Simulation summary

| Crystal | Space group | Theory | Result |
|---|---|---|---|
| Ta3N4 | I-43d | DFT-PBE | unit cell volume (28 atoms) 279.2 Å³; volume per atom 9.970 Å³ |
| La6CoPdPt2 | R3 | DFT-r2SCAN | unit cell volume (hexagonal axes) 894.3 Å³; number of atoms in the cell 30 |
| LaO4Pa | I41/amd | DFT-r2SCAN | unit cell volume 336.2 Å³; number of atoms in the cell 24; volume per atom 14.01 Å³ |
| ordered Sc0.5Al0.5N | I41/amd | MACE-MPA-0 (machine-learned potential) | unit cell volume (16 atoms) 160.7 Å³; volume per atom 10.05 Å³ |
| In4N5Y | R3m | DFT-r2SCAN | unit cell volume (hexagonal axes, 30 atoms) 466.8 Å³ |
| tetragonal perovskite strontium tin oxide | - | MACE-MPA-0 (machine-learned potential) | unit cell volume (Z = 4) 274.3 Å³ |
| B12Na2Si3 | P42/mmc | r²SCAN+rVV10 | unit cell volume 329.5 Å³; number of formula units Z 2 |
| C3Ge2Si4Zr | R3m | rev-vdW-DF2 | unit cell volume (hexagonal axes) 430.6 Å³; number of formula units Z 3 |
| Li3Ru5Si2 | I4/mmm | DFT-r2SCAN | unit cell volume (40 atoms) 490.0 Å³ |
| In2Ti3S8 | C2/m | DFT-r2SCAN | unit cell volume (26 atoms) 555.4 Å³; volume per atom 21.36 Å³ |
| O5Te2Ti2Tm2 | I4/mmm | r²SCAN+rVV10 | unit cell volume (22 atoms) 385.0 Å³ |
| CuLa2O6Ti | P2/m | r²SCAN+U | unit cell volume (10 atoms) 122.0 Å³; volume per atom 12.20 Å³ |